DFT results

When In2PSb (Pmc21) is calculated with PET-MAD-S 1.6 (machine-learned potential), the ΔE_f is -0.26 eV per atom. We ran HSE06+D3(BJ) on B3N2P (Fmm2) (at 3 GPa) and found that its calculated minimum direct band gap is 1.228 eV and its median optical transition energy is 5.967 eV.